PET-OMat-S (machine-learned potential) run on Hf2TiC3 [P2/m, no. 10] finished: unit cell volume (Z = 2) = 141.8 Å³, volume per atom = 11.81 Å³
PET-OMAD-S (machine-learned potential) run on Na6CSe [Pmmm, no. 47] finished: unit cell volume (Z = 1) = 225.5 Å³
r²SCAN+rVV10 run on Ba3H2I3F [P4/nmm, no. 129] finished: unit cell volume (18 atoms) = 512.3 Å³, volume per atom = 28.46 Å³
r²SCAN+D3(BJ) run on C5H10F6N2O4Se2 [P21/c, no. 14] finished: unit cell volume (Z = 4) = 1283 Å³